MACE-MPA-0 (machine-learned potential) gives IrPb2 [C2/m] a unit-cell volume (12 atoms) of 285.3 Å³.

DFT (PBEsol) predicts that PtCo$_2$Mo [I4/mmm] has a unit cell volume (Z = 2) of 100.8 Å³.

r²SCAN+rVV10 gives C12H12N4O7 [P21] a cell volume V (Z = 2) of 643.3 Å³.

hybrid DFT (HSE06) gives LaYRe2CSi2 [Cm] a unit-cell volume (Z = 2) of 251.5 Å³.

optB88-vdW predicts that 1T-TiTe2 [P-3m1] has a unit cell volume (3 atoms) of 83.21 Å³.

MACE-MPA-0 (machine-learned potential) predicts that AlB$_2$N$_3$ [Cm] has a cell volume V of 232.0 Å³ and a number of formula units Z of 4.

MACE-MPA-0 (machine-learned potential) predicts that W4MnCr7Ge2Si2 [Fmm2] has a cell volume (Z = 4) of 840.4 Å³.

PET-OMat-S (machine-learned potential) predicts that Sn6GeC5 [P3m1] has a unit-cell volume of 228.0 Å³ and a number of atoms in the cell of 12.

DFT (PBEsol) gives Ga$_5$InAs$_2$Sb$_4$ [P3m1] a unit-cell volume of 330.8 Å³, a number of atoms in the cell of 12 and a volume per atom of 27.56 Å³.

r²SCAN+D3(BJ) gives AlOCl [Pmmn] a volume of the unit cell of 87.76 Å³ and a number of atoms in the cell of 6.

DFT (PBEsol) predicts that K$_3$SeO$_4$F [I4/mcm] has a unit cell volume of 602.3 Å³ and a number of formula units Z of 4.

DFT (r2SCAN) predicts that Y4CSeS [Imma] has a unit cell volume of 667.1 Å³, a number of atoms in the cell of 28 and a volume per atom of 23.82 Å³.

BEEF-vdW gives o-LiBH$_4$ a unit cell volume of 213.4 Å³ and a number of formula units Z of 4.

hybrid DFT (HSE06) gives Ba$_2$V$_3$PF$_{24}$ [P1] a unit cell volume of 484.2 Å³ and a number of atoms in the cell of 30.

DFT (LDA) predicts that Sc3Si2 [P4/mbm] has a cell volume (10 atoms) of 181.8 Å³ and a volume per atom of 18.18 Å³.

optB88-vdW predicts that IO$_2$F [Cc] has a cell volume V of 238.4 Å³, a number of atoms in the cell of 16 and a volume per atom of 14.90 Å³.

DFT (PBEsol) gives TmCsTe2 [R-3m] a unit cell volume (hexagonal axes, Z = 3) of 454.4 Å³ and a volume per atom of 37.87 Å³.

DFT (PBE) predicts that Al$_2$GaInO$_6$ [R3] has a cell volume V (hexagonal axes, 30 atoms) of 303.8 Å³.

DFT (r2SCAN) gives Cs3In5Ga4 [I-4m2] a cell volume of 750.0 Å³ and a number of atoms in the cell of 24.

PET-OMAD-S (machine-learned potential) gives Ga$_4$AgCa [C2/m] a unit cell volume of 461.5 Å³, a number of atoms in the cell of 24 and a volume per atom of 19.23 Å³.

r²SCAN+SOC predicts that In$_4$Hg$_4$Sr$_3$Ba [Pm] has a unit-cell volume of 352.1 Å³ and a number of atoms in the cell of 12.

r²SCAN+rVV10 gives cubic Rb$_2$TeBr$_6$ a cell volume V (Z = 4) of 1225 Å³.

B3LYP gives scheelite WCaO$_4$ a unit-cell volume of 325.2 Å³ and a number of atoms in the cell of 24.

r²SCAN+D3(BJ) predicts that beta-quartz GeO$_2$ has a unit cell volume (Z = 3) of 146.7 Å³ and a volume per atom of 16.30 Å³.

mBEEF predicts that NbWTaC$_3$ [P3m1] has a volume of the unit cell of 64.09 Å³ and a number of formula units Z of 1.

optB88-vdW predicts that Sn$_3$CdO$_4$ [P4mm] has a unit cell volume (8 atoms) of 150.9 Å³.

r²SCAN+rVV10 predicts that Bi$_3$Sn$_2$La [Pmc2$_1$] has a volume of the conventional unit cell (12 atoms) of 389.5 Å³ and a volume per atom of 32.46 Å³.

MACE-MPA-0 (machine-learned potential) predicts that Ti$_2$SrCaO$_6$ [Amm2] has a unit-cell volume of 243.6 Å³ and a number of atoms in the cell of 20.

DFT (PBEsol) predicts that Be$_2$Cd$_2$SSe$_3$ [P3m1] has a unit cell volume of 171.3 Å³ and a number of atoms in the cell of 8.

DFT (r2SCAN) gives Zr4CoAg [P4/mcc] a unit-cell volume (12 atoms) of 238.2 Å³.

r²SCAN+rVV10 gives NaCu3Te2 [R-3m] a volume of the unit cell (hexagonal axes, Z = 3) of 363.6 Å³.

MACE-MPA-0 (machine-learned potential) gives Cu$_3$PdPt$_2$ [P4/mmm] a unit cell volume of 83.00 Å³, a number of formula units Z of 1 and a volume per atom of 13.83 Å³.